Computed values

- CuSnP [P-62m, no. 189]: GGA-PBEsol volume of the conventional unit cell (Z = 3) 155.8 Å³
- InScN2 [P2/m, no. 10]: PET-OMat-S (machine-learned potential) unit cell volume 147.5 Å³, number of formula units Z 3, volume per atom 12.29 Å³
- Bi2O2S [Pnnm, no. 58]: PET-OMat-S (machine-learned potential) unit cell volume 184.2 Å³, number of atoms in the cell 10
- AlLi3P2 [Ibam, no. 72]: GGA-PBE unit-cell volume 398.4 Å³, number of formula units Z 4
- IrFeLaAsP [C222, no. 21]: PET-OMat-S (machine-learned potential) unit cell volume 361.6 Å³, number of formula units Z 4, volume per atom 18.08 Å³
- Sn8AuIn [C222, no. 21]: GGA-PBE unit-cell volume (20 atoms) 550.5 Å³
- Co3Th [R-3m, no. 166]: r²SCAN cell volume V (hexagonal axes, 36 atoms) 546.8 Å³
- Os12Eu2As7 [P-6, no. 174]: PBE+U unit cell volume (21 atoms) 344.0 Å³
- La3Mg7In4 [C2/m]: r2SCAN+rVV10 unit-cell volume 730.8 Å³, number of atoms in the cell 28, volume per atom 26.10 Å³
- VF3 [Pnma, no. 62]: r²SCAN cell volume 203.3 Å³, number of atoms in the cell 16, volume per atom 12.70 Å³
- stannite GaZn2CuSe4 [I-42m, no. 121]: HSE unit cell volume (Z = 2) 362.6 Å³
- Al2ScLuO6 [Fm-3m, no. 225]: GGA-PBE unit cell volume (40 atoms) 390.4 Å³
- TiO2 [Pnma, no. 62]: PET-OMAD-S (machine-learned potential) unit-cell volume 198.0 Å³, number of formula units Z 4, volume per atom 16.50 Å³
- C12H16N3O2 [C2/c, no. 15]: r2SCAN+rVV10 cell volume V 1122 Å³, number of atoms in the cell 132
- MoTlCl6 [Cm, no. 8]: HSE volume of the conventional unit cell (Z = 2) 513.4 Å³, volume per atom 32.09 Å³
- Sn2Sr3O7 [I4/mmm, no. 139]: rigid-ion Morse (force field) conventional cell volume (24 atoms) 345.3 Å³
- HfSr3O5 [Pmc21, no. 26]: r²SCAN volume of the conventional unit cell 1153 Å³, number of formula units Z 8, volume per atom 16.02 Å³
- Cu2Sb2O2SSe [P4mm]: LDA cell volume (8 atoms) 122.6 Å³
- CrCl2 [Pnnm, no. 58]: GGA-PBE conventional cell volume 154.2 Å³, number of atoms in the cell 6, volume per atom 25.70 Å³
- GeSi2N4 [P21/m, no. 11]: PET-MAD-S 1.6+D3(BJ) (machine-learned potential) unit-cell volume 152.8 Å³, number of atoms in the cell 14
- PtLi2O3 [C2/m, no. 12]: r²SCAN conventional cell volume (Z = 4) 222.5 Å³
- TiAl3O5N [P1, no. 1]: r²SCAN volume of the conventional unit cell 90.70 Å³, number of formula units Z 1, volume per atom 9.070 Å³
- TiScN2 [P63/mmc, no. 194]: r²SCAN conventional cell volume 82.88 Å³, number of formula units Z 2
- HgAuGe8 [C222, no. 21]: GGA-PBE volume of the unit cell (Z = 2) 409.6 Å³, volume per atom 20.48 Å³
- HfSeHBr [R3m]: MACE-MPA-0+D3(BJ) (machine-learned potential) cell volume (hexagonal axes) 225.9 Å³, number of atoms in the cell 12, volume per atom 18.83 Å³
- V2CaO6 [C2/m, no. 12]: r2SCAN+rVV10 cell volume 241.9 Å³, number of atoms in the cell 18
- Li5H4F [R-3m, no. 166]: PET-MAD-S 1.6 (machine-learned potential) conventional cell volume (hexagonal axes) 240.9 Å³, number of atoms in the cell 30
- Sn2LaNaO6 [Fm-3m, no. 225]: r²SCAN volume of the unit cell (Z = 4) 522.5 Å³, volume per atom 13.06 Å³
- Fe2P-type Pt2Ge: r2SCANh unit-cell volume (Z = 3) 137.8 Å³, volume per atom 15.31 Å³
- Co5Ti [Cmmm, no. 65]: PET-OMat-S (machine-learned potential) volume of the unit cell 136.7 Å³, number of formula units Z 2
- TiSe [P4/mmm, no. 123]: r²SCAN cell volume (Z = 1) 32.82 Å³
- Co2Ni13 [C2/m, no. 12]: GGA-PBEsol volume of the unit cell (Z = 2) 311.6 Å³, volume per atom 10.39 Å³